DFT results

CrRh4 (I4/m) / DFT (r2SCAN) / net magnetic moment: 1.77 μB per formula unit
NaHoO2 (R-3m) / BEEF-vdW (remark: other calculations of this phase find no net moment) / net magnetic moment: 4.0 μB per formula unit